Simulation summary

Rb3K3Te2SSe3 (R3); DFT (LDA); volume of the conventional unit cell (hexagonal axes, 36 atoms): 1258 Å³
trigonal Ba2HfZrSe6 (barium hafnium zirconium selenide) (P-3m1); PET-MAD-S 1.6 (machine-learned potential); unit cell volume: 286.9 Å³; number of formula units Z: 1
trigonal Na2Mg3C6Cl8 (P-3m1); r2SCAN+rVV10; unit cell volume: 1060 Å³; number of formula units Z: 3; volume per atom: 18.59 Å³
BiSbO4 (P-4m2); optB88-vdW; cell volume V (Z = 1): 82.05 Å³; volume per atom: 13.67 Å³
Cs2Sc2TiSe6 (C2/m); r2SCAN+rVV10; conventional cell volume (22 atoms): 647.0 Å³
WMoO6 (P21/m); DFT-PBEsol; conventional cell volume: 223.0 Å³; number of formula units Z: 2
RbMoBr6 (R-3m); r2SCAN+U+rVV10; cell volume V (hexagonal axes, 24 atoms): 760.6 Å³; volume per atom: 31.69 Å³
CaRhBi2 (P4/nmm); MACE-MPA-0 (machine-learned potential); volume of the unit cell (Z = 2): 213.1 Å³
nickeline (NiAs) (P63/mmc); r2SCAN+rVV10; volume of the unit cell: 55.83 Å³; number of atoms in the cell: 4; volume per atom: 13.96 Å³
cubic Bi2Os2O7 (bismuth osmium oxide) (Fd-3m); DFT-PBEsol; volume of the unit cell: 1096 Å³; number of atoms in the cell: 88
ZnCr2Se4 (Fd-3m); revTPSS; unit cell volume: 1157 Å³; number of atoms in the cell: 56
monoclinic BaCaMoF7 (barium calcium molybdenum fluoride) (P21/c); r2SCAN+U; cell volume (Z = 4): 603.6 Å³; volume per atom: 15.09 Å³
monoclinic Zr2ZnAs (zirconium zinc arsenide) (P21/m); DFT-r2SCAN; volume of the unit cell (8 atoms): 148.6 Å³
LiPS3 (C2/m); SevenNet-l3i5+D3(BJ) (machine-learned potential); volume of the conventional unit cell (Z = 4): 390.4 Å³
hexagonal TaNbN2 (tantalum niobium nitride) (P-6); DFT-PBE; unit cell volume: 138.5 Å³; number of formula units Z: 3
tetragonal Tl2MnSnS4 (thallium manganese tin sulfide) (I-42m); N12; unit-cell volume (Z = 2): 392.6 Å³
Ti3VN4 (P63/mmc); DFT-r2SCAN; volume of the conventional unit cell (Z = 2): 149.0 Å³
trigonal Gd17BiO27 (gadolinium bismuth oxide) (P3); DFT-r2SCAN; cell volume V (Z = 1): 693.5 Å³
W (Fm-3m); DFT-r2SCAN; unit cell volume (4 atoms): 64.04 Å³
PbS2 (Pnnm); MACE-MPA-0 (machine-learned potential); volume of the conventional unit cell (6 atoms): 171.3 Å³
monoclinic Sc3Ni3Si (scandium nickel silicide) (C2/m); DFT-r2SCAN; cell volume: 447.4 Å³; number of formula units Z: 4
trigonal Cs3SrPb2Cl9 (cesium strontium lead chloride) (P-3m1); DFT-r2SCAN; volume of the unit cell: 549.1 Å³; number of atoms in the cell: 15
cubic Rb3BiS4 (rubidium bismuth sulfide) (I-43m); revTPSS; volume of the unit cell (Z = 2): 542.9 Å³
MgSeS (Cm); DFT-PBEsol (remark: doubtful: it relaxed to a cell whose proportions differ from the given one's by over 8%); volume of the conventional unit cell: 134.1 Å³; number of formula units Z: 2